Crystal  Symmetry  Theory  Result  measured
LaNi4Sn2  I4/mcm  r²SCAN  shear modulus 37.2 GPa; Young's modulus 102 GPa; Poisson ratio 0.37; density 8.66 g/cm³; hydrostatic bulk modulus 127 GPa; universal anisotropy index 1.8  -
Hf$_5$In$_3$  P4/mmm  r²SCAN  shear modulus 48.2 GPa; Young's modulus 125 GPa; Poisson ratio 0.29; density 11.8 g/cm³; hydrostatic bulk modulus 101 GPa; universal anisotropy index 2.4  -
ZnMnTeSe  R3m  r2SCAN+rVV10  shear modulus 19.3 GPa; Young's modulus 51.6 GPa; Poisson ratio 0.34; density 5.13 g/cm³; hydrostatic bulk modulus 52.8 GPa; universal anisotropy index 0.81  -
graphite (carbon)  P6$_3$/mmc  r2SCAN+D4  shear modulus 119 GPa; Young's modulus 287 GPa  shear modulus = 9.7 GPa (graphite, polycrystal, 298 K, isotropic graphite, extrapolated to zero porosity), Young's modulus = 1000 GPa (graphite, single crystal, whisker, tensile modulus along whisker axis)
Ca$_2$In$_2$O$_5$  Pnma  r²SCAN  shear modulus 46.4 GPa; Young's modulus 122 GPa; Poisson ratio 0.31; density 5.07 g/cm³; hydrostatic bulk modulus 106 GPa; universal anisotropy index 0.16  -
YB2C  P42/mbc  r²SCAN  shear modulus 148 GPa; Young's modulus 349 GPa; Poisson ratio 0.18; density 4.72 g/cm³; hydrostatic bulk modulus 179 GPa; universal anisotropy index 0.29  -
KNaV$_2$O$_6$  C2/c  r²SCAN  shear modulus 21.3 GPa; Young's modulus 54.1 GPa; Poisson ratio 0.27; density 2.91 g/cm³; hydrostatic bulk modulus 37.8 GPa; universal anisotropy index 0.88  -
CaZn$_{12}$  I4/mmm  r²SCAN  shear modulus 47.1 GPa; Young's modulus 119 GPa; Poisson ratio 0.26; density 6.86 g/cm³; hydrostatic bulk modulus 81.5 GPa; universal anisotropy index 0.22  -
Mg2Ga2Al  P4/mbm  r²SCAN  shear modulus 25.9 GPa; Young's modulus 68.2 GPa; Poisson ratio 0.31; density 3.78 g/cm³; hydrostatic bulk modulus 60.8 GPa; universal anisotropy index 0.36  -
Li$_5$Ni$_9$P$_7$  P$\bar{6}$  r²SCAN  shear modulus 70 GPa; Young's modulus 179 GPa  -
copper(II) ultraphosphate (CuP$_4$O$_{11}$)  P$\bar{1}$  r²SCAN  shear modulus 28.8 GPa; Young's modulus 67.4 GPa; Poisson ratio 0.17; density 3.06 g/cm³; hydrostatic bulk modulus 32.9 GPa; universal anisotropy index 0.86  -
bismuth(III) phosphate (BiPO$_4$)  Cmcm  r²SCAN  shear modulus 34 GPa; Young's modulus 86 GPa  -
TiCoIrGe  I$\bar{4}$m2  r²SCAN  shear modulus 82.7 GPa; Young's modulus 222 GPa; Poisson ratio 0.34; density 11.6 g/cm³; hydrostatic bulk modulus 233 GPa; universal anisotropy index 1.4  -
ScHfIrPd  F$\bar{4}$3m  r²SCAN  shear modulus 43.4 GPa; Young's modulus 120 GPa; Poisson ratio 0.38; density 12.4 g/cm³; hydrostatic bulk modulus 171 GPa; universal anisotropy index 1.1  -
Sr$_3$Pt$_2$In$_3$  C2/m  r²SCAN  shear modulus 20.6 GPa; Young's modulus 53.4 GPa; Poisson ratio 0.29; density 7.24 g/cm³; hydrostatic bulk modulus 41.5 GPa; universal anisotropy index 1.8  -
Sc$_2$PdPtGa$_4$  Amm2  r²SCAN  shear modulus 57.1 GPa; Young's modulus 149 GPa; Poisson ratio 0.30; density 8.28 g/cm³; hydrostatic bulk modulus 123 GPa; universal anisotropy index 0.71  -
TiV2O4  Fd-3m  r2SCAN+U  shear modulus 68 GPa; Young's modulus 181 GPa  -
MgTi$_6$In  Fm$\bar{3}$m  GGA-PBEsol  shear modulus 60 GPa; Young's modulus 151 GPa  -
Sc2S3  P-1  r²SCAN  shear modulus 41.5 GPa; Young's modulus 102 GPa; Poisson ratio 0.23; density 2.88 g/cm³; hydrostatic bulk modulus 63.7 GPa; universal anisotropy index 0.05  Sc2S3 (Fddd): density = 2.91 g/cm³
Ba$_3$Pd$_4$As$_4$  C2/m  r²SCAN  shear modulus 28.6 GPa; Young's modulus 75.6 GPa; Poisson ratio 0.32; density 7.26 g/cm³; hydrostatic bulk modulus 70.3 GPa; universal anisotropy index 0.30  -
Mg$_3$ZrPt$_2$  Pmc2$_1$  r²SCAN  shear modulus 27.6 GPa; Young's modulus 75.8 GPa; Poisson ratio 0.37; density 8.22 g/cm³; hydrostatic bulk modulus 98.5 GPa; universal anisotropy index 1.1  -
Zr3Ti2Si3  P63/mcm  r²SCAN  shear modulus 97 GPa; Young's modulus 236 GPa  -
Pr$_6$CoBr$_{10}$  P$\bar{1}$  r2SCAN+rVV10  shear modulus 10.0 GPa; Young's modulus 25.6 GPa; Poisson ratio 0.27; density 4.92 g/cm³; hydrostatic bulk modulus 18.0 GPa; universal anisotropy index 2.7  -
Sr$_4$Zn  I4/m  r²SCAN  shear modulus 6.2 GPa; Young's modulus 16.2 GPa; Poisson ratio 0.32; density 3.09 g/cm³; hydrostatic bulk modulus 14.8 GPa; universal anisotropy index 13  -